* Pb2Cd2As3P [C2]: r²SCAN+rVV10 (remark: the crystal is unstable) energy required to release solid cadmium -1.3 eV per Cd atom